First-principles data

1. Tl2Ca4O5 in P-3m1: r²SCAN+rVV10 total spin moment 0.00 μB/formula unit
2. Cr3Al2C2 in Cmmm: DFT (PBEsol) (remark: not the ground state) magnetic moment per formula unit 1.99 μB
3. Al3Cr5O12 in R3: r²SCAN+U (remark: the magnetic order is undecided) magnetic moment 3.0 μB/formula unit
4. La3YSb2 in P-4m2: r2SCAN meta-GGA (remark: the magnetic order is undecided) total magnetic moment 0.26 μB/formula unit
5. ZrCuAl in Imma: PBEsol+SOC (remark: doubtful: a missing or small moment may come from starting with too little spin, or none) net magnetic moment 0.00 μB per formula unit
6. MnGa in I41/amd: r2SCAN meta-GGA net moment 3.11 μB/formula unit
7. γ-Li3PO4: r2SCAN meta-GGA total spin moment per formula unit 0.00 μB
8. InS in Pnnm: r2SCAN meta-GGA net moment 0.00 μB/formula unit
9. IrF3 in C2/m: r²SCAN+rVV10 total magnetic moment per formula unit 0.00 μB
10. Zr4Pd3CuPb4 in P-43m: r2SCAN meta-GGA net moment per formula unit 0.00 μB
11. Nb2VAu9 in P-3m1: TM (remark: doubtful: a missing or small moment may come from starting with too little spin, or none; another spin order may be lower) total magnetic moment 3.12 μB per formula unit
12. Fe2Co4AlIn in P4/nmm: MS-PBEl (remark: another spin order may be lower) total spin moment 10.08 μB per formula unit
13. Sr2RuFeSe6 in C2/m: DFT (PBEsol) (remark: not the ground state) magnetic moment per formula unit 3.62 μB
14. Cs2RbCrF6 in Fm-3m: r2SCAN meta-GGA magnetic moment per formula unit 3.0 μB
15. LiMo2O4 in Cc: r²SCAN+U magnetic moment 0.00 μB per formula unit
16. Gd2CN2O2 in P-3m1: r2SCAN meta-GGA (remark: other calculations of this phase find no net moment) magnetic moment per formula unit 14.0 μB
17. TiBeB in Imma: r²SCAN+rVV10 magnetic moment 0.00 μB per formula unit
18. ZrNiBeZn in F-43m: r²SCAN+rVV10 magnetic moment 0.00 μB per formula unit
19. UNi2P2 in I4/mmm: HSE06 hybrid DFT (remark: other calculations of this phase find no net moment) net moment 2.42 μB/formula unit
20. ScTa2C3 in P-3m1: DFT (PBEsol) net magnetic moment 0.00 μB per formula unit
21. monoclinic NaNiO2: r2SCAN meta-GGA net magnetic moment 1.0 μB per formula unit
22. Ni6Ag2Co3CuSn4 in Cm: r2SCAN meta-GGA (remark: another spin order may be lower) total magnetic moment per formula unit 5.41 μB
23. BiAsSe3 in P21/c: r²SCAN+D4 magnetic moment 0.00 μB per formula unit
24. ScRu2Co in P4/mmm: vdW-DF2 (remark: another spin order may be lower) magnetic moment per formula unit 1.05 μB
25. PtFe in Pm-3m: RPBE (remark: not the ground state) magnetic moment 3.49 μB per formula unit
26. Ni2TiTe2 in P-3m1: DFT (PBEsol) total magnetic moment per formula unit 0.00 μB
27. Ra2MnTaO6 in I4/mmm: r²SCAN+U magnetic moment 0.00 μB per formula unit
28. Mo3FeNiN in P213: r2SCAN meta-GGA total spin moment per formula unit 2.8 μB
29. RbMo26Bi4 in P4/mmm: r2SCAN meta-GGA total magnetic moment 0.00 μB/formula unit
30. pyrite-type SnO2 in Pa-3: HSE06 hybrid DFT net magnetic moment 0.00 μB per formula unit
31. Ra3MnPaS6 in R-3c: r²SCAN+rVV10 magnetic moment 0.00 μB per formula unit
32. AlSbBr5 in P-1: r²SCAN+D4 magnetic moment 0.00 μB/formula unit